{"formula": "Zr2Ir2Al", "sg": "Immm", "xc": "r2SCAN meta-GGA", "formation energy relative to the convex hull [meV per atom]": 53, "cohesive energy [eV per atom]": 6.79, "density of states at the Fermi level [per eV per atom]": 0.69, "band value of the electronic specific heat coefficient [mJ/(mol K²)]": 8.10, "crystallographic density Dx [g/cm3]": 10.92, "formation energy with SOC [eV per atom]": -0.947}